Tl4SrBaO4 [#10]
functional: LDA
remark: doubtful: it includes the strain energy of another functional's geometry
excess enthalpy over a mechanical mixture of R-3m SrTl2O2 and R-3m BaTl2O2: 7.358 meV/atom